Calculated properties

TiV₄Si₃ [I4/mcm]
functional: PBE
unit cell volume: 429.5 Å³
number of atoms in the cell: 32

ScGaHfO₅ [P1̄]
functional: r²SCAN
cell volume: 816.0 Å³
number of atoms in the cell: 64

Cs₃CrO₈ [I4̄2m]
functional: r²SCAN
cell volume: 436.9 Å³
number of formula units Z: 2

VHf₂NbO₈ [I4̄]
functional: MACE-MPA-0 (machine-learned potential)
unit cell volume: 264.8 Å³
number of atoms in the cell: 24

ScRh₄Ga₃ [R3̄m]
functional: vdW-DF-cx
unit cell volume (hexagonal axes): 342.3 Å³
number of formula units Z: 3
volume per atom: 14.26 Å³

MgV₄Os₅ [P4/mmm]
functional: r²SCAN
conventional cell volume (10 atoms): 138.6 Å³

InGaAl₂N₄ [R3̄m]
functional: PET-OMat-S (machine-learned potential)
volume of the unit cell (hexagonal axes, 24 atoms): 237.2 Å³

hcp cadmium metal
functional: MACE-MPA-0 (machine-learned potential)
unit cell volume: 45.99 Å³
number of atoms in the cell: 2

HfAuNiZn [F4̄3m]
functional: r²SCAN
cell volume (Z = 4): 250.4 Å³

K₂Li₈TaNbO₁₀ [P1]
functional: MACE-MPA-0 (machine-learned potential)
unit cell volume (22 atoms): 253.0 Å³

Ba3SrNb2O9 [P-3m1]
functional: SevenNet-0 (machine-learned potential)
unit-cell volume (15 atoms): 246.3 Å³

La₂PtAgZn₄ [Amm2]
functional: BLYP
conventional cell volume: 354.1 Å³
number of atoms in the cell: 16